Simulation summary

Formula & Symmetry & System & Functional & Result \\
\hline
FeY$_{3}$O$_{6}$ & Cmc2$_{1}$ & - & r2SCAN+U & modulus of rigidity (G) 65.9 GPa; Young's modulus 172 GPa; ν 0.31; mass per unit volume 5.22 g/cc; B 147 GPa; A^U 0.48 \\
Li$_{6}$TeO$_{6}$ & R$\bar{3}$ & - & r2SCAN & mass per unit volume 3.52 g/cc; energy relative to competing phases -37 meV atom⁻¹; cohesive energy (E$_{coh}$) 4.17 eV per atom \\
Al$_{3}$Fe$_{8}$Nb & P3m1 & - & r2SCAN & modulus of rigidity (G) 77.0 GPa; Young's modulus 194 GPa; ν 0.26; mass per unit volume 6.65 g/cc; B 137 GPa; A^U 0.28 \\
WNi$_{4}$CoFe$_{2}$ & P4/mmm & (1+1) SL & PET-OMat-S (machine-learned potential) & G$_{VRH}$ 94.96 GPa; Hill-averaged Young's modulus 243.9 GPa; elastic stiffness c11 248.6 GPa; elastic stiffness c12 160.8 GPa; elastic stiffness c13 145.6 GPa; elastic stiffness c33 297.3 GPa \\